DFT (r2SCAN) gives Be4Se3S [Pmn21] a magnetic moment of 0.00 μB per formula unit.
r²SCAN+rVV10 predicts that KNiVS4 [P42/mnm] has a magnetic moment of 0.00 μB per formula unit.
DFT (r2SCAN) predicts that Ba3Zn2Ga [C2/c] has a magnetic moment of 0.00 μB per formula unit.
r²SCAN+rVV10 gives InGe2Sb [I-42d] a magnetic moment of 0.00 μB per formula unit.
DFT (r2SCAN) predicts that Ag3TaS4 [P-43m] has a magnetic moment of 0.00 μB per formula unit.
rev-vdW-DF2 gives tetradymite Bi2Te2S a magnetic moment of 0.00 μB per formula unit.
DFT (r2SCAN) predicts that Al2GeO5 [C2/c] has a magnetic moment of 0.00 μB per formula unit.
DFT (r2SCAN) predicts that Mn2Zn11 [I-43m] has a magnetic moment of 0.00 μB per formula unit.
r²SCAN+rVV10 predicts that Cs6Cu3Cl10 [C2] has a magnetic moment of 1.00 μB per formula unit.
r²SCAN+rVV10 gives ScIn3S6 [P-31m] a magnetic moment of 0.00 μB per formula unit.
DFT (r2SCAN) predicts that Ba2NF [I41/amd] has a magnetic moment of 0.00 μB per formula unit.
r²SCAN+rVV10 predicts that Zn2ZrS4 [P3m1] has a magnetic moment of 0.00 μB per formula unit.
DFT (r2SCAN) gives BaMg2Pd [Cmcm] a magnetic moment of 0.00 μB per formula unit.
DFT (r2SCAN) gives AgVF5 [Pnma] a magnetic moment of 0.00 μB per formula unit.
DFT (r2SCAN) gives MnNiRuSi [F-43m] a magnetic moment of 4.97 μB per formula unit.
r²SCAN+rVV10 predicts that LaLuSe3 [Pnma] has a magnetic moment of 0.00 μB per formula unit.
r²SCAN+U gives GeVO4 [I-4] a magnetic moment of 1.00 μB per formula unit.
r²SCAN+rVV10 predicts that ZnMnIn4S8 [Cm] has a magnetic moment of 0.00 μB per formula unit.
r²SCAN+rVV10 gives BaMnBiF [P4/nmm] a magnetic moment of 0.00 μB per formula unit.
DFT (r2SCAN) gives Sc3NbN4 [R-3m] a magnetic moment of 0.00 μB per formula unit.
DFT (r2SCAN) gives MgNi2Si2 [I4/mmm] a magnetic moment of 0.00 μB per formula unit.
r²SCAN+rVV10 predicts that HfTaTe6 [Pm] has a magnetic moment of 0.00 μB per formula unit.
DFT (r2SCAN) gives KBiGeTe3 [P3m1] a magnetic moment of 0.00 μB per formula unit.
DFT (r2SCAN) predicts that AlSbO4 [R32] has a magnetic moment of 0.00 μB per formula unit.
r²SCAN+rVV10 predicts that MgSiO2(CO3) [Pc] has a magnetic moment of 0.00 μB per formula unit.
HSEsol gives tetragonal Heusler Rh2FeSn a magnetic moment of 4.3 μB per formula unit.
DFT (r2SCAN) gives ScB2CO6 [P-1] a magnetic moment of 0.00 μB per formula unit.
r²SCAN+U+rVV10 gives manganese metagermanate ilmenite a magnetic moment of 0.00 μB per formula unit.
PBEsol+SOC predicts that CsScMnI6 [P312] (remark: another spin order may be lower) has a magnetic moment of 5.00 μB per formula unit.
DFT (r2SCAN) predicts that Ni3Rh4Ir [C2/m] has a magnetic moment of 4.84 μB per formula unit.
r²SCAN+U gives Li2VTeO6 [P1] a magnetic moment of 0.00 μB per formula unit.
r²SCAN+rVV10 predicts that LaRuSi [P4/nmm] has a magnetic moment of 0.00 μB per formula unit.